Simulation summary

beta-LiAlH4
functional: PBEsol
unit-cell volume: 202.9 Å³
number of formula units Z: 4

SrAgTeCl [P4/nmm]
functional: TPSS
unit-cell volume (8 atoms): 214.2 Å³

Rb2CaF4 [I4/mmm]
functional: r2SCAN+D3(BJ)
unit-cell volume: 270.4 Å³
number of atoms in the cell: 14

ZrV5N6 [P-3m1]
functional: GFN1-xTB (tight binding)
remark: doubtful: it relaxed to a cell whose proportions differ from the given one's by over 8%
unit-cell volume: 103.5 Å³
number of formula units Z: 1
volume per atom: 8.627 Å³

HgMnS2 [P3m1]
functional: PBE
unit-cell volume (Z = 2): 196.7 Å³
volume per atom: 24.59 Å³

CaScSiO4F [P212121]
functional: r²SCAN
unit-cell volume (32 atoms): 385.0 Å³

Al6PAs4Sb [P3m1]
functional: HSE06
unit-cell volume (12 atoms): 281.4 Å³

MgY4Se7 [Cm]
functional: PBEsol
unit-cell volume (Z = 2): 583.3 Å³

NbMnRuIr [F-43m]
functional: HSE06
unit-cell volume: 240.1 Å³
number of formula units Z: 4
volume per atom: 15.00 Å³

rutile GeO2
functional: PBE
unit-cell volume: 58.62 Å³
number of formula units Z: 2

TiWN2 [P3m1]
functional: PET-OMat-S (machine-learned potential)
unit-cell volume: 48.26 Å³
number of atoms in the cell: 4

Cu2HgGeS3Te [Cm]
functional: r2SCAN-L
unit-cell volume (16 atoms): 356.2 Å³

UHf22SnO24N16 [P1]
functional: r2SCANh
unit-cell volume (64 atoms): 899.8 Å³
volume per atom: 14.06 Å³

K2TaNbO6 [P4/mmm]
functional: PET-OMat-S (machine-learned potential)
unit-cell volume: 132.0 Å³
number of atoms in the cell: 10
volume per atom: 13.20 Å³

PbLaAuSeTe2 [Cmcm]
functional: PBEsol
unit-cell volume: 682.7 Å³
number of atoms in the cell: 24

CsCl-type CsI [Pm-3m]
functional: LDA
unit-cell volume (2 atoms): 85.61 Å³
volume per atom: 42.80 Å³

B2 PdCu
functional: PET-OMAD-S (machine-learned potential)
unit-cell volume (2 atoms): 25.97 Å³

Ta2V2CrRh [P-1]
functional: PET-OMat-S (machine-learned potential)
unit-cell volume (12 atoms): 179.1 Å³

KSrRh3PtBi4 [P-1]
functional: r2SCAN+rVV10
unit-cell volume (20 atoms): 483.0 Å³
volume per atom: 24.15 Å³

SnSi11 [Pmm2]
functional: PBEsol
unit-cell volume: 252.7 Å³
number of formula units Z: 1

Cs2Rb2NaAg3S4 [Fmm2]
functional: r²SCAN
unit-cell volume (Z = 4): 1316 Å³

Hf5Sn3C [P63/mcm]
functional: r²SCAN
unit-cell volume: 349.0 Å³
number of formula units Z: 2

SiGe [P-6m2]
functional: M06-SX
unit-cell volume: 83.51 Å³
number of atoms in the cell: 4

La3SbTe3 [P21/m]
functional: r2SCAN+rVV10
unit-cell volume (14 atoms): 543.3 Å³

Sc3InAl2N6 [C2]
functional: LDA
unit-cell volume: 245.6 Å³
number of formula units Z: 2

PdAuCuIn [P-1]
functional: r²SCAN
unit-cell volume: 64.07 Å³
number of formula units Z: 1

RbCdCl3 [P63/mmc]
functional: r2SCAN-L
unit-cell volume: 284.0 Å³
number of formula units Z: 2

CsTlCaO3 [Cmcm]
functional: r²SCAN
unit-cell volume: 445.9 Å³
number of atoms in the cell: 24

Sr3La2N4 [C2/m]
functional: r²SCAN
unit-cell volume (18 atoms): 389.3 Å³
volume per atom: 21.63 Å³

In4SbBi3 [P-43m]
functional: r2SCAN+D3(BJ)+SOC
unit-cell volume (8 atoms): 298.6 Å³

K2PbNpCl8 [P2/m]
functional: r2SCAN+rVV10
unit-cell volume: 337.3 Å³
number of formula units Z: 1

RePd5 [Cmmm]
functional: r2SCAN+SOC
unit-cell volume (12 atoms): 177.2 Å³